Simulation summary

Mg2TiPd3 in Cmmm
functional: DFT (r2SCAN)
energy above hull: 7 meV/atom
cohesive energy: 4.06 eV/atom
states at Fermi level: 0.62 per eV per atom
unenhanced Sommerfeld coefficient: 8.76 mJ/(mol K²)
density: 7.27 g/cm³

YbHg₂ in P6/mmm, hexagonal
functional: DFT (r2SCAN)
energy above hull: 0.0 meV/atom
cohesive energy: 1.50 eV/atom
states at Fermi level: 0.73 per eV per atom
unenhanced Sommerfeld coefficient: 5.16 mJ/(mol K²)
density: 13.08 g/cm³
formation energy with spin-orbit coupling: -0.591 eV/atom

La₂ScIn₂ in C2/m, monoclinic
functional: DFT (r2SCAN)
energy above hull: 45 meV/atom
cohesive energy: 3.85 eV/atom
states at Fermi level: 0.69 per eV per atom
unenhanced Sommerfeld coefficient: 8.10 mJ/(mol K²)
density: 5.86 g/cm³

Ti₂TaCu in P4/mmm, tetragonal
functional: DFT (r2SCAN)
energy above hull: 76 meV/atom
cohesive energy: 5.32 eV/atom
states at Fermi level: 1.05 per eV per atom
unenhanced Sommerfeld coefficient: 9.92 mJ/(mol K²)
density: 8.81 g/cm³
formation energy with spin-orbit coupling: -0.017 eV/atom

Y5Pt2In in I4/mcm
functional: DFT (r2SCAN)
energy above hull: 4 meV/atom
cohesive energy: 5.21 eV/atom
states at Fermi level: 0.99 per eV per atom
unenhanced Sommerfeld coefficient: 18.72 mJ/(mol K²)
density: 7.57 g/cm³
formation energy with spin-orbit coupling: -0.912 eV/atom

Y₅Si₃ in I4/mcm, tetragonal
functional: DFT (r2SCAN)
energy above hull: 62 meV/atom
cohesive energy: 5.05 eV/atom
states at Fermi level: 0.93 per eV per atom
unenhanced Sommerfeld coefficient: 17.60 mJ/(mol K²)
density: 4.52 g/cm³
measured: Y5Si3 (P63/mcm): Sommerfeld coefficient = 22.16 mJ/(mol K²) (low-temperature specific heat), density = 4.514 g/cm³ (X-ray)

VIrB₃ in Cmcm, orthorhombic
functional: DFT (r2SCAN)
energy above hull: 102 meV/atom
cohesive energy: 6.54 eV/atom
states at Fermi level: 0.31 per eV per atom
unenhanced Sommerfeld coefficient: 3.70 mJ/(mol K²)
density: 10.38 g/cm³
formation energy with spin-orbit coupling: -0.457 eV/atom

Fe₂Ni₉Sn in P4/mmm, tetragonal
functional: DFT (r2SCAN)
energy above hull: 18 meV/atom
cohesive energy: 4.65 eV/atom
states at Fermi level: 0.54 per eV per atom
unenhanced Sommerfeld coefficient: 15.2 mJ/(mol K²)
density: 9.17 g/cm³
formation energy with spin-orbit coupling: -0.113 eV/atom

TaIr₃Al₂ in P4/mmm, tetragonal
functional: DFT (r2SCAN)
energy above hull: 0.0 meV/atom
cohesive energy: 7.04 eV/atom
states at Fermi level: 0.26 per eV per atom
unenhanced Sommerfeld coefficient: 3.72 mJ/(mol K²)
density: 15.83 g/cm³
formation energy with spin-orbit coupling: -0.940 eV/atom

RbYbS₂ in R3̄m, rhombohedral
functional: r2SCAN+rVV10
energy above hull: 1 meV/atom
cohesive energy: 4.25 eV/atom
states at Fermi level: 0.45 per eV per atom
unenhanced Sommerfeld coefficient: 4.24 mJ/(mol K²)
density: 5.09 g/cm³
formation energy with spin-orbit coupling: -1.962 eV/atom

Hf2Au3 in I4/mmm
functional: DFT (r2SCAN)
energy above hull: 63 meV/atom
cohesive energy: 5.14 eV/atom
states at Fermi level: 0.66 per eV per atom
unenhanced Sommerfeld coefficient: 7.70 mJ/(mol K²)
density: 16.72 g/cm³
formation energy with spin-orbit coupling: -0.574 eV/atom

cubic Laves phase TiCo₂
functional: DFT (r2SCAN)
energy above hull: 48 meV/atom
cohesive energy: 4.94 eV/atom
states at Fermi level: 0.72 per eV per atom
unenhanced Sommerfeld coefficient: 5.07 mJ/(mol K²)
density: 7.36 g/cm³